Computed values

Task: estimate the r²SCAN result for Li5Al2 (C2/c).
Answer: conventional cell volume 472.8 Å³, number of formula units Z 4 and volume per atom 16.89 Å³

Q: What does r²SCAN give for Rh₃Pt₄Cu₂ (C2/m, No. 12)?
A: The cell volume V (Z = 2) is 252.2 Å³ and the volume per atom is 14.01 Å³.

Task: estimate the rev-vdW-DF2 result for Cu (Fm3̄m, No. 225).
Answer: cell volume V 46.96 Å³ and number of atoms in the cell 4

Task: estimate the PBE result for B2 WMo (Pm3̄m, No. 221).
Answer: unit cell volume 31.91 Å³ and number of formula units Z 1

Q: What does r²SCAN give for Ag₂NbO₃ (P4/mmm, No. 123)?
A: The volume of the conventional unit cell (12 atoms) is 188.8 Å³ and the volume per atom is 15.73 Å³.

Q: What does PBEsol give for TiCu2Al (P63/mmc)?
A: The volume of the conventional unit cell (Z = 2) is 109.5 Å³.

Q: What does r²SCAN+rVV10 give for RbHTe (R3m, No. 160)?
A: The cell volume V (hexagonal axes) is 301.5 Å³ and the number of atoms in the cell is 9.

Q: What does PBEsol give for TaSi2 (Fm-3m)?
A: The unit cell volume (Z = 4) is 214.7 Å³.

Q: What does PET-MAD-S 1.6 (machine-learned potential) give for ordered CuS₀.₅Te₀.₅ (I4̄2d, No. 122)?
A: The unit cell volume (16 atoms) is 332.1 Å³ and the volume per atom is 20.76 Å³.

Q: What does PBE give for ZrVP (Pnma, No. 62)?
A: The cell volume V is 184.2 Å³ and the number of atoms in the cell is 12.

Q: What does HSE06 give for Sn₂Ge₃C (Cm, No. 8)?
A: The unit cell volume is 264.1 Å³, the number of formula units Z is 2 and the volume per atom is 22.01 Å³.

Task: estimate the MS1 result for Nb₂MnFeIr₂Al₂ (P4̄m2, No. 115).
Answer: cell volume V (8 atoms) 112.6 Å³

Task: estimate the rev-vdW-DF2 result for HfRh (Pm-3m).
Answer: unit cell volume 34.26 Å³ and number of atoms in the cell 2

Q: What does PBEsol give for CaSrAu4 (C2/m)?
A: The unit cell volume (12 atoms) is 277.8 Å³.

Task: estimate the PBEsol result for Ta₅WN₆ (Cm, No. 8).
Answer: volume of the unit cell 266.9 Å³, number of formula units Z 2 and volume per atom 11.12 Å³

Task: estimate the rev-vdW-DF2 result for Mn2GeCl6 (P-31m).
Answer: unit cell volume (Z = 1) 210.6 Å³

Q: What does rev-vdW-DF2 give for AuPF₄ (Cmmm, No. 65) (remark: doubtful: it relaxed to a cell whose proportions differ from the given one's by over 8%)?
A: The unit cell volume (12 atoms) is 193.3 Å³ and the volume per atom is 16.11 Å³.

Task: estimate the r²SCAN result for Ca₄Mg₄Ru₃H₂₂ (P4̄3m, No. 215).
Answer: unit cell volume 315.8 Å³ and number of formula units Z 1

Task: estimate the PBEsol result for Sr₂Rh₅B₄ (Cmmm, No. 65).
Answer: unit cell volume (22 atoms) 308.9 Å³

Task: estimate the r²SCAN result for Hf₄CoP (P4/mcc, No. 124).
Answer: unit cell volume (12 atoms) 213.7 Å³ and volume per atom 17.81 Å³

Q: What does r²SCAN+rVV10 give for ZnGeSb₂ (P4̄2c, No. 112)?
A: The cell volume V is 449.1 Å³ and the number of formula units Z is 4.

Q: What does PBEsol give for Y₃Ru₂Pb (P4/mmm, No. 123)?
A: The unit-cell volume is 131.3 Å³ and the number of atoms in the cell is 6.

Q: What does r²SCAN give for ordered Hf₀.₅Ti₁.₅Mn (P4/mmm, No. 123)?
A: The unit cell volume is 91.55 Å³, the number of atoms in the cell is 6 and the volume per atom is 15.26 Å³.

Task: estimate the HSE06 result for ordered CaHf₀.₅Zr₀.₅SbP (P2/m, No. 10).
Answer: unit cell volume (8 atoms) 197.6 Å³ and volume per atom 24.70 Å³

Task: estimate the r²SCAN result for TiNi₃ (Pmmn, No. 59).
Answer: unit cell volume (8 atoms) 91.88 Å³

Q: What does PBEsol give for AlInN₂ (C2/m, No. 12)?
A: The conventional cell volume is 255.3 Å³ and the number of formula units Z is 6.

Task: estimate the PET-MAD-S 1.6 (machine-learned potential) result for NbRu₂Al (Fm3̄m, No. 225).
Answer: unit cell volume (16 atoms) 233.5 Å³

Q: What does mBEEF give for La2CoAuC (P4/mmm)?
A: The unit cell volume is 102.9 Å³ and the number of atoms in the cell is 5.

Task: estimate the r²SCAN result for Mg₂Cu (Fddd, No. 70).
Answer: cell volume (48 atoms) 851.5 Å³

Task: estimate the AM05 result for cubic Si₃N₄.
Answer: volume of the unit cell 466.9 Å³, number of formula units Z 8 and volume per atom 8.338 Å³

Q: What does SevenNet-l3i5+D3(BJ) (machine-learned potential) give for Na₆OS₂ (P3̄m1, No. 164)?
A: The unit cell volume (Z = 1) is 160.8 Å³.

Task: estimate the vdW-DF3-opt2 result for LaGa (Pm3̄m, No. 221).
Answer: cell volume V (Z = 1) 52.31 Å³ and volume per atom 26.16 Å³